Calculated properties

crystal & space group & theory & result \\
\hline
KMnHfS3 & Cmcm & DFT (r2SCAN) & volume of the unit cell (Z = 4) 531.4 Å³ \\
monoclinic Cu2B2S3Se & No. 7 & DFT-PBEsol & volume of the unit cell 231.9 Å³; number of atoms in the cell 16 \\